Calculations on BaF5NW [Pna21] with hybrid DFT (HSE06) yield an average volume per atom of 17.5 A^3/atom.
Calculations on RbKMnS3 [P-1] with r2SCAN+rVV10 yield an average volume per atom of 27.5 A^3/atom.
With MACE-MPA-0 (machine-learned potential), we obtain for As3SnZn2 [Cm] (ordered variant in Imm2) an average volume per atom of 25.4 A^3/atom.
With DFT (r2SCAN), we obtain for CuIr3P4Y2 [P-4m2] an average volume per atom of 16.1 A^3/atom.